## Y2ScHfP4 in P2/m
DFT-r2SCAN results
elastic constant (C11): 203 GPa
elastic constant (C12): 51.8 GPa
elastic constant (C13): 67.9 GPa
elastic constant (C22): 203 GPa
elastic constant (C23): 67.8 GPa
elastic constant (C33): 189 GPa

## Cs2TbDyS4 in P-3m1
r2SCAN+rVV10 results
hole mass (in the ab plane): 0.87 m_e
hole mass (along c): 12 m_e

## ZnVGe in P4/nmm
DFT-r2SCAN results
volume: 14.9 Å³/atom

## ordered W0.25Mo0.75S2 in P-6m2
r2SCAN+rVV10 and r2SCAN results
mean longitudinal polar phonon: 49 meV

## Ca2Pd3As in R-3m, at the lattice parameters of Ca2Ni3As
DFT-r2SCAN results
density of states within about 0.2 eV of the Fermi level: 0.387 states/eV per atom

## Sc3Co2Ni in P4/mmm
DFT-r2SCAN results
interband ε2 (0.5 eV): 17
interband ε2 (0.75 eV): 18
interband ε2 (1 eV): 21
interband ε2 (1.25 eV): 17
interband ε2 (1.5 eV): 15
interband ε2 (2 eV): 12

## CdZn4Be3Se8 in P1
DFT-r2SCAN results
bulk modulus: 67 GPa

## NaLi2AsS4 in Pmn21
DFT-r2SCAN results
hole mass (along b): 0.85 m_e
hole mass (along a): 1.8 m_e
hole mass (along c): 3.3 m_e

## Cu2CdSiS4 in I-42m, electrons in the conduction band
r2SCAN + SOC results
Seebeck coefficient at 600 K (doping 1e+18 per cm³): -393 μV/K
Seebeck coefficient at 600 K (doping 1e+19 per cm³): -205 μV/K
Seebeck coefficient at 600 K (doping 1e+20 per cm³): -70 μV/K

## EuClF in P4/nmm
DFT-r2SCAN results
rms displacement along one axis at 0 K (Eu): 0.036 Å
rms displacement along one axis at 0 K (Cl): 0.057 Å
rms displacement along one axis at 0 K (F): 0.062 Å

## SnTa3(PO4)6 in R3
DFT-r2SCAN results
effective density of valence states at 300 K: 5.9e+20 per cm³

## Ni2AgCuIn2 in P3m1
r2SCAN+rVV10 results
formation energy: 0.02 eV/atom

## LaPtAuSn2 in P4/nmm
DFT-r2SCAN results
states at Fermi level with spin-orbit coupling: 0.35 per eV per atom

## Rh2ZrGa in Fm-3m
DFT-r2SCAN results
magnetisation: 0.056 T
spin polarisation at Fermi level: 23 %

## MgPtO2 in Cmmm
DFT-r2SCAN results
interband ε2 (3 eV): 1.2
interband ε2 (5 eV): 1.9

## LaMo2B6 in Immm
DFT-r2SCAN results
absorption of a small sphere in water (400 to 700 nm): 18 μm²/μm³
absorption of a small sphere in water (700 to 1350 nm): 5.0 μm²/μm³